## chalcopyrite CuBSe2 (I-42d), Co on Cu's site, in the growth that favours it most
r2SCAN with HSE06 band edges results
midgap formation energy: 0.92 eV

## NaMn2H2Si3BO11 (No. 2)
r2SCAN+U results
incompressibility: 84 GPa

## GaAl4P2As3 (No. 160)
r2SCAN meta-GGA results
V/N: 21.9 Å^3/atom

## intermetallic Y3FeNi (No. 12), (20-3) slab
r2SCAN meta-GGA results
vacuum work function: 2.80 eV

## CaNi2O4 (calcium nickel oxide) (No. 62)
r2SCAN+U results
Drude plasma frequency: 1.53 eV
Fermi velocity vF (rms): 1.80 ×10⁵ m/s
ρ0λ product: 40.7 ×10⁻¹⁶ Ω m²
ωp,min: 0.94 eV
max. plasma freq.: 2.29 eV
resistivity–mean free path product along the best axis: 18.0 ×10⁻¹⁶ Ω m²

## Si4CSn2Ge (No. 8)
DFT (PBEsol) results
longitudinal acoustic velocity (polycrystalline average): 5.169 km/s
transverse acoustic velocity vT in polycrystalline form: 2.721 km/s
Debye temperature derived from elastic moduli: 331.3 K

## intermetallic Ag2Zn2Al (No. 15)
r2SCAN meta-GGA results
formation energy from the elements: -0.03 eV/atom

## PNO (No. 24)
r2SCAN meta-GGA results
lowest zone-center optical phonon frequency (negative if imaginary): 230.6 1/cm

## Sc4AsP2 (No. 63)
r2SCAN meta-GGA results
g(EF): 0.47 per eV per atom

## intermetallic La3Ni3Zn (No. 63)
r2SCAN meta-GGA results
Zn 3d orbital occupancy per atom: 9.9
mean energy of the filled zinc 3d states measured from the Fermi level: -7.29 eV

## TmAcWO6 (thulium actinium tungsten oxide) (No. 149), Zr_Tm defect
r2SCAN with HSE06 band edges results
remark: further charges may be stable
emission linewidth at 300 K for hole capture by the 0 charge state: 0.70 eV

## CePd2Si2 (cerium palladium silicide), slab model of the (100) surface, about 8 Å thick
r2SCAN meta-GGA results
remark: doubtful
vacuum work function: 3.98 eV

## FeCoIr2Be2Si2 (No. 115)
r2SCAN meta-GGA results
Fe 3d orbital occupancy per atom: 7.1
mean energy of the filled iron 3d states measured from the Fermi level: -1.54 eV
Co 3d orbital occupancy per atom: 8.0
mean energy of the filled cobalt 3d states measured from the Fermi level: -2.00 eV
Ir 5d orbital occupancy per atom: 8.1
mean energy of the filled iridium 5d states measured from the Fermi level: -4.20 eV

## EuCd2I6 (europium cadmium iodide) (No. 166)
r2SCAN+rVV10 results
net magnetization: 0.78 μB per atom

## RbCrS2 (C2/c)
r2SCAN meta-GGA results
net magnetization: 0.00 μB per atom

## IrSiS (No. 14), V_Si defect
HSE06 hybrid DFT results
(1+/0) CTL above the VBM: 0.26 eV
(1+/0) CTL below the CBM: 1.55 eV
(0/1−) CTL above the VBM: 0.75 eV
(0/1−) CTL below the CBM: 1.06 eV
(1−/2−) CTL above the VBM: 1.24 eV
(1−/2−) CTL below the CBM: 0.57 eV

## CuMg30MnO32 (copper magnesium manganese oxide) (No. 123)
r2SCAN+U results
Cu 3d orbital occupancy per atom: 9.4
normalized first moment of the occupied Cu 3d projected density of states about the VBM: -2.24 eV
Mn 3d orbital occupancy per atom: 5.2
normalized first moment of the occupied Mn 3d projected density of states about the VBM: -3.02 eV
O 2p orbital occupancy per atom: 5.5
normalized first moment of the occupied O 2p projected density of states about the VBM: -3.73 eV

## scandium monogermanide (No. 63)
r2SCAN meta-GGA results
longest Ge bond length in the first coordination shell: 3.037 Å

## intermetallic Cu2Au (No. 62)
r2SCAN meta-GGA results
Cu 3d PDOS at EF (states/eV/Cu atom): 0.11
Au 5d PDOS at EF (states/eV/Au atom): 0.080

## intermetallic Ba2CaPt7Al2 (No. 166)
r2SCAN meta-GGA results
Ca quadrupolar coupling constant CQ (absolute value): 2.06 MHz
highest NQR transition frequency for Ca: 0.441 MHz
zz component of the Al electric-field-gradient tensor in its principal axis system: -2.93 ×10²¹ V/m²
ηQ(Al): 0.00
Al quadrupolar coupling constant CQ (absolute value): 10.4 MHz
highest NQR transition frequency for Al: 3.12 MHz

## YRh2Al (Fm-3m)
r2SCAN meta-GGA results
minimum rhodium–aluminum bond distance d_min: 2.78 Å
minimum yttrium–rhodium bond distance d_min: 2.78 Å

## orthorhombic zinc tantalate, self-localized electron
r2SCAN meta-GGA results
polaron binding energy: 0.28 eV
energy level below the conduction band minimum: 0.72 eV
lattice distortion energy: 0.44 eV

## GdPS4 (I41/acd), at 300 K
r2SCAN meta-GGA results
lattice component of thermal conductivity (κl): 1.8 W/(m·K)
phonon thermal conductivity of the isotopically pure crystal: 1.8 W/(m·K)
lattice thermal conductivity at a crystallite size of 100 nm: 1.1 W/(m·K)
thermal diffusivity due to phonons: 1.2 mm²/s
heat capacity at constant volume (Cv): 1.53 MJ/(m³ K)
heat-capacity-weighted anharmonic phonon linewidth as a percentage of frequency: 2.8

## CaMgNi4 (F-43m)
r2SCAN meta-GGA results
Drude plasma frequency: 3.27 eV
Fermi velocity vF (rms): 2.85 ×10⁵ m/s
ρ0λ product: 15.6 ×10⁻¹⁶ Ω m²
spin polarisation of the current: 20 %